Within r2SCAN+rVV10, KSn2Br6 (C2/m) is found to have a distance to the convex hull of 87 meV atom⁻¹, a cohesive energy of 2.87 eV per atom, a total DOS at the Fermi energy of 0.13 per eV per atom, a bare Sommerfeld coefficient of 2.79 mJ/(mol K²), a density of 3.91 g/cc and an energy of formation including the spin-orbit interaction of -1.005 eV per atom. Ta3Rh2Ir (P4/mmm) was studied in DFT-r2SCAN, where its distance to the convex hull equals 53 meV atom⁻¹, its cohesive energy equals 7.53 eV per atom, its total DOS at the Fermi energy equals 0.71 per eV per atom, its bare Sommerfeld coefficient equals 10.08 mJ/(mol K²), its density equals 16.6 g/cc and its energy of formation including the spin-orbit interaction equals -0.556 eV per atom. Within DFT-r2SCAN, ScO (P63/m, No. 176) is found to have a distance to the convex hull of 115 meV atom⁻¹, a cohesive energy of 6.53 eV per atom, a total DOS at the Fermi energy of 0.15 per eV per atom, a bare Sommerfeld coefficient of 0.68 mJ/(mol K²) and a density of 3.09 g/cc. Within DFT-r2SCAN, Pu2BrF4 (R-3m) is found to have a distance to the convex hull of 0.0 meV atom⁻¹, a cohesive energy of 5.25 eV per atom, a total DOS at the Fermi energy of 1.09 per eV per atom, a bare Sommerfeld coefficient of 17.92 mJ/(mol K²), a density of 8.83 g/cc and an energy of formation including the spin-orbit interaction of -3.561 eV per atom. Within DFT-r2SCAN, Ca2NiPt4Ge3 (P-4m2, No. 115) is found to have a distance to the convex hull of 42 meV atom⁻¹, a cohesive energy of 5.08 eV per atom, a total DOS at the Fermi energy of 0.61 per eV per atom, a bare Sommerfeld coefficient of 14.5 mJ/(mol K²), a density of 10.49 g/cc and an energy of formation including the spin-orbit interaction of -0.744 eV per atom. Within DFT-r2SCAN, antiperovskite Fe3AgN is found to have a distance to the convex hull of 117 meV atom⁻¹, a cohesive energy of 4.29 eV per atom, a total DOS at the Fermi energy of 0.51 per eV per atom, a bare Sommerfeld coefficient of 5.95 mJ/(mol K²) and a density of 8.23 g/cc. WMoRh (I4mm, No. 107) was studied in DFT-r2SCAN, where its distance to the convex hull equals 102 meV atom⁻¹, its cohesive energy equals 6.38 eV per atom, its total DOS at the Fermi energy equals 0.39 per eV per atom, its bare Sommerfeld coefficient equals 2.76 mJ/(mol K²), its density equals 14.08 g/cc and its energy of formation including the spin-orbit interaction equals -0.026 eV per atom. Ni4Ga3Al (P4/mmm) was studied in DFT-r2SCAN, where its distance to the convex hull equals 28 meV atom⁻¹, its cohesive energy equals 4.28 eV per atom, its total DOS at the Fermi energy equals 0.40 per eV per atom, its bare Sommerfeld coefficient equals 7.60 mJ/(mol K²) and its density equals 8.24 g/cc. Within DFT-r2SCAN, CaAgAl3 (Cmcm, No. 63) is found to have a distance to the convex hull of 3 meV atom⁻¹, a cohesive energy of 3.44 eV per atom, a total DOS at the Fermi energy of 0.33 per eV per atom, a bare Sommerfeld coefficient of 3.90 mJ/(mol K²) and a density of 3.72 g/cc. Within r2SCAN+rVV10, FeNb3Se10 (Pm, No. 6) is found to have a distance to the convex hull of 17 meV atom⁻¹, a cohesive energy of 4.46 eV per atom, a total DOS at the Fermi energy of 0.29 per eV per atom, a bare Sommerfeld coefficient of 9.7 mJ/(mol K²) and a density of 6.04 g/cc. Measurements on FeNb3Se10 (P21/m) find a density of 6.15 g/cm³. Within DFT-r2SCAN, YNiSi (I41md) is found to have a distance to the convex hull of 0.0 meV atom⁻¹, a cohesive energy of 5.32 eV per atom, a total DOS at the Fermi energy of 0.62 per eV per atom, a bare Sommerfeld coefficient of 4.41 mJ/(mol K²) and a density of 5.39 g/cc. Within DFT-r2SCAN, ThRhSi3 (I4mm, No. 107) is found to have a distance to the convex hull of 0.0 meV atom⁻¹, a cohesive energy of 5.91 eV per atom, a total DOS at the Fermi energy of 0.31 per eV per atom, a bare Sommerfeld coefficient of 3.65 mJ/(mol K²), a density of 7.93 g/cc and an energy of formation including the spin-orbit interaction of -0.830 eV per atom.